When the tetragonal CuAlS2 (110)/cubic CuCl (110) heterointerface is calculated with r²SCAN+rVV10 with HSE06 band edges (remark: this method missed its lab check), the ΔEv (CuAlS2 relative to CuCl) is -0.18 eV and the ΔEc (CuAlS2 relative to CuCl) is 0.59 eV.